HSE06+D3(BJ) gives ordered Hf0.5Ti0.5Se2 (space group P2/m) (+2% isotropic strain within the (100) plane) a volume of 22.7 Å³ per atom.
PBEsol predicts that anti-K2NiF4-type Ca4Bi2O (+1.5% axial strain in the [100] direction) has a volume of 26.0 Å³ per atom.